DFT (r2SCAN) gives Ba2La2Cu2Ti2O11 (space group P4/mmm) a total magnetic moment per formula unit of 0.00 μB.
DFT (r2SCAN) predicts that gadolinium(III) oxide (space group Pnma) has a magnetic moment of 0.00 μB/formula unit.
TM predicts that FeMo2Ta3 (space group P4/mmm) (remark: other calculations of this phase find no net moment) has a total spin moment per formula unit of 0.71 μB.
DFT (r2SCAN) gives AlGe3O9Sc (space group P-1) a net magnetic moment of 0.00 μB/formula unit.
DFT (r2SCAN) predicts that Y3Zn (space group Cmcm) has a total spin moment per formula unit of 0.00 μB.
r2SCAN+U predicts that F6MgMnNi (space group P4_2nm) (remark: the magnetic order is undecided) has a total magnetic moment per formula unit of 0.00 μB.
DFT (r2SCAN) predicts that tetragonal cuprous sulfide has a magnetic moment of 0.00 μB/formula unit.
DFT (r2SCAN) predicts that N2PdRe (space group P6_3/mmc) has a net moment per formula unit of 0.00 μB.
PBEsol+U gives cubic LaFeO3 (space group Pm-3m) (remark: another spin order may be lower) a magnetic moment per formula unit of 4.97 μB.
DFT (r2SCAN) gives CdP4 (space group P21/c) a total magnetic moment per formula unit of 0.00 μB.
DFT (r2SCAN) predicts that Ac5O12Ta2 (space group C2/m) has a magnetic moment of 0.00 μB per formula unit.
DFT (r2SCAN) gives Rh8Zn (space group I4/mmm) a total magnetic moment per formula unit of 3.99 μB.